DFT results

1. Al0.9375Ga0.0625Sb/In0.9375Al0.0625As on Al0.375Ga0.625Sb(001): HSE06 + SOC conduction-band offset (In0.9375Al0.0625As minus Al0.9375Ga0.0625Sb) -1.344 eV, valence-band offset (Al0.9375Ga0.0625Sb minus In0.9375Al0.0625As) 0.213 eV, theoretical bandgap of Al0.9375Ga0.0625Sb 1.456 eV, theoretical bandgap of In0.9375Al0.0625As 0.325 eV
2. germanium–Si1−xGex (x = 0.25) heterointerface grown on Si0.03Ge0.97(001): HSE06 + SOC conduction-band offset (Si0.75Ge0.25 minus Ge) -0.568 eV, valence-band offset (Ge minus Si0.75Ge0.25) 0.411 eV, theoretical bandgap of Ge 0.715 eV, theoretical bandgap of Si0.75Ge0.25 0.557 eV
3. In0.75Al0.1875Ga0.0625As0.5P0.5/InP on InP(001): HSE06 + SOC conduction-band offset (InP minus In0.75Al0.1875Ga0.0625As0.5P0.5) -0.023 eV, valence-band offset (In0.75Al0.1875Ga0.0625As0.5P0.5 minus InP) 0.151 eV, theoretical bandgap of In0.75Al0.1875Ga0.0625As0.5P0.5 1.256 eV, theoretical bandgap of InP 1.384 eV
4. β-(AlxGa1−x)2O3 (x = 0.625)–β-Al0.25In0.5Ga1.25O3 heterointerface grown on β-Ga2O3(010): a dielectric-dependent hybrid + SOC conduction-band offset (β-Al0.25In0.5Ga1.25O3 minus β-Al1.25Ga0.75O3) -1.574 eV, theoretical bandgap of β-Al1.25Ga0.75O3 6.367 eV, theoretical bandgap of β-Al0.25In0.5Ga1.25O3 4.582 eV
5. indium phosphide–In0.625Ga0.375As0.8125P0.1875 heterointerface grown on InP(001): HSE06 + SOC conduction-band offset (In0.625Ga0.375As0.8125P0.1875 minus InP) -0.288 eV, valence-band offset (InP minus In0.625Ga0.375As0.8125P0.1875) -0.370 eV, theoretical bandgap of InP 1.38 eV, theoretical bandgap of In0.625Ga0.375As0.8125P0.1875 0.725 eV
6. AlxGa1−xN (x = 0.25)–AlxGa1−xN (x = 0.875) heterointerface grown on AlN(0001): HSE06 + SOC conduction-band offset (Al0.875Ga0.125N minus Al0.25Ga0.75N) 0.877 eV, theoretical bandgap of Al0.25Ga0.75N 3.856 eV, theoretical bandgap of Al0.875Ga0.125N 5.327 eV
7. BiAlxSc1−xO3 (x = 0.25)–silver niobate heterointerface grown on SrTiO3(001): a dielectric-dependent hybrid + SOC (remark: this method failed a lab check: barrier for electrons) conduction-band offset (AgNbO3 minus BiAl0.25Sc0.75O3) -1.235 eV
8. gallium phosphide–In0.125Al0.125Ga0.75P heterointerface grown on GaP(001): HSE06 + SOC conduction-band offset (In0.125Al0.125Ga0.75P minus GaP) -0.108 eV, valence-band offset (GaP minus In0.125Al0.125Ga0.75P) -0.001 eV, theoretical bandgap of GaP 2.218 eV, theoretical bandgap of In0.125Al0.125Ga0.75P 2.109 eV
9. silver tantalate–lanthanum gallate heterointerface grown on LaGaO3(001): a dielectric-dependent hybrid + SOC (remark: this method failed a lab check: barrier for electrons) conduction-band offset (LaGaO3 minus AgTaO3) 1.854 eV
10. Al0.125Ga0.875N/In0.0625Al0.9375N on GaN(0001): HSE06 + SOC conduction-band offset (In0.0625Al0.9375N minus Al0.125Ga0.875N) 0.826 eV, theoretical bandgap of Al0.125Ga0.875N 3.466 eV, theoretical bandgap of In0.0625Al0.9375N 4.718 eV
11. KNbO3/SrHf0.5Sn0.5O3 on SrHf0.5Sn0.5O3(001): a dielectric-dependent hybrid + SOC (remark: this method failed a lab check: barrier for electrons) conduction-band offset (SrHf0.5Sn0.5O3 minus KNbO3) 3.128 eV
12. HgxMg1−xS (x = 0.6875)–Hg0.5625Zn0.25Mg0.1875S heterointerface grown on MgS0.3125Se0.6875(001): HSE06 + SOC conduction-band offset (Hg0.5625Zn0.25Mg0.1875S minus Hg0.6875Mg0.3125S) 0.149 eV, valence-band offset (Hg0.6875Mg0.3125S minus Hg0.5625Zn0.25Mg0.1875S) -0.000802 eV, theoretical bandgap of Hg0.6875Mg0.3125S 1.33 eV, theoretical bandgap of Hg0.5625Zn0.25Mg0.1875S 1.48 eV